{"formula": "Be2SeS", "sg": "No. 115", "xc": "DFT (r2SCAN)", "bulk elastic modulus [GPa]": 88}
{"formula": "Na2LuS2", "sg": "No. 164", "xc": "r2SCAN, for the best-conducting or the mean polarisation", "photon energy at which the imaginary part of the interband dielectric function reaches 1 (highest-conductivity polarization or polarization average) [eV]": 0.57, "lowest plasmon energy (best-conducting or mean polarization) [eV]": 1.52}
{"formula": "YBiS", "sg": "No. 129", "xc": "DFT (PBEsol)", "formation energy per atom [eV per atom]": -1.31}
{"formula": "PrRh3C (100)", "sg": "No. 221", "case": "top layer Rh2C, then PrRh and, on the other side, top layer PrRh, then Rh2C", "xc": "DFT (r2SCAN)", "average surface energy of the two slab faces [J m-2]": 1.66, "average isotropic surface stress (positive = tensile) [N/m]": 3.8}
{"formula": "bismuthinite (bismuth sulfide)", "case": "conduction-band electrons", "xc": "HSE06+SOC", "S (300 K, doping 1e+18 cm⁻³) [μV K⁻¹]": -477, "S (300 K, doping 1e+19 cm⁻³) [μV K⁻¹]": -280, "S (300 K, doping 1e+20 cm⁻³) [μV K⁻¹]": -102, "S (300 K, doping 1e+21 cm⁻³) [μV K⁻¹]": -21}
{"formula": "Y6SnSb2", "sg": "No. 189", "xc": "r2SCAN+rVV10", "volumetric mass density [g/cc]": 5.81}
{"formula": "Si2H2Cl4", "sg": "No. 14", "case": "+1.5% uniaxial strain along [001]", "xc": "MS-PBEl", "remark": "doubtful", "m_e* [m_e]": 2.03}
{"formula": "Sr2MgIr4Ga3", "sg": "No. 115", "xc": "DFT (r2SCAN)", "bulk resistivity times mean free path along the axis where the product is largest [×10⁻¹⁶ Ω m²]": 39.8}
{"formula": "silicon carbide", "case": "migration of the Sb_Si–V_Si pair, 3C, +1 charge state, unpaired electrons: 2", "xc": "RPA+ on r2SCAN's orbitals", "remark": "r2SCAN's gap at that k-point is only 0.49 eV in one structure, and the RPA is unsure at small gaps; The program warned of lost_moment; this method missed its lab check", "3D migration barrier [eV]": 6.36}
{"formula": "GdTa0.875Nb0.125O4", "sg": "No. 15", "case": "disordered solid solution", "xc": "hybrid DFT (HSE06)", "calculated band gap E_g [eV]": 5.46}
{"formula": "TiSi2(001) (Cmcm)/CuAlSe2(101)", "xc": "r2SCAN+rVV10", "remark": "this method failed a lab check: work of separation", "work of separation [J m-2]": 1.20}
{"formula": "edgarbaileyite (Hg6Si2O7)", "case": "V_O, site 4i at 0.19 0 0.88, in equilibrium with the phases into which the crystal would decompose", "xc": "r2SCAN with HSE06 band edges", "remark": "further charges may be stable", "charge-state +2 formation energy (E_F at the VB maximum) [eV]": 1.10, "charge-state +1 formation energy (E_F at the VB maximum) [eV]": 2.19, "charge-state 0 formation energy (E_F at the VB maximum) [eV]": 2.67, "charge-state -2 formation energy (E_F at the VB maximum) [eV]": 7.01}
{"formula": "ZrSe2(0001)/CuGaS2(101)", "xc": "r2SCAN+rVV10", "work of separation [J m-2]": 0.276, "shortest interfacial contact distance [Å]": 2.45, "interfacial dipole [eV]": 0.162}
{"formula": "SrRuSn4", "sg": "No. 140", "xc": "DFT (r2SCAN)", "average Bader volume of Sr [Å^3]": 21.3, "average Bader volume of Ru [Å^3]": 20.9, "average Bader volume of Sn [Å^3]": 29.6}
{"formula": "InGa3AsSb3", "sg": "Pm", "xc": "hybrid DFT (HSE06)", "cell volume per atom [Å3/atom]": 28.9}
{"formula": "BaFeRuO6", "sg": "No. 149", "xc": "r2SCAN+U", "occupation n_2p per O atom": 4.9, "O 2p-band center vs. E_F (occupied states) [eV]": -3.06}
{"formula": "CsRb2NpBr8", "sg": "No. 10", "xc": "r2SCAN+rVV10", "net magnetic moment μ [Bohr magnetons per atom]": 0.00}
{"formula": "Ca2LaTi2N5", "sg": "No. 139", "xc": "DFT (r2SCAN)", "bulk elastic modulus [GPa]": 144}
{"formula": "VO2F", "sg": "P31", "xc": "DFT (r2SCAN)", "average Bader volume of V [Å^3]": 6.4, "average Bader volume of O [Å^3]": 14.3, "average Bader volume of F [Å^3]": 13.3}
{"formula": "Ga4Al2Bi", "sg": "No. 12", "xc": "DFT (r2SCAN)", "Ga 4s partial density of states at the Fermi level per eV per Ga atom": 0.094, "Ga 4p partial density of states at the Fermi level per eV per Ga atom": 0.27, "Al 3p partial density of states at the Fermi level per eV per Al atom": 0.20, "Bi 6s partial density of states at the Fermi level per eV per Bi atom": 0.043, "Bi 6p partial density of states at the Fermi level per eV per Bi atom": 0.51}
{"formula": "RbHgAlF6", "sg": "No. 149", "xc": "SevenNet-l3i5 (machine-learned potential)", "formation energy per atom [eV per atom]": -2.76}
{"formula": "BiB2O4F", "sg": "No. 145", "case": "at 300 K", "xc": "DFT (r2SCAN)", "κ_L along a [W/m-K]": 2.1, "lattice thermal conductivity along the b axis [W/m-K]": 2.1, "lattice thermal conductivity along [001] [W/m-K]": 3.2}
{"formula": "KHI2", "sg": "No. 140", "xc": "vdW-DF3-opt1", "lowest optical-branch frequency at the BZ center (negative for an imaginary mode) [cm^-1]": 28.78}
{"formula": "amorphous hafnium tantalum lanthanum oxide (Ta/(Hf+Ta+La) = 0.2, La/(Hf+Ta+La) = 0.05)", "xc": "r2SCAN+rVV10", "remark": "a learned potential made the glass", "ε_∞": 4.39, "zero-frequency dielectric constant": 20.2}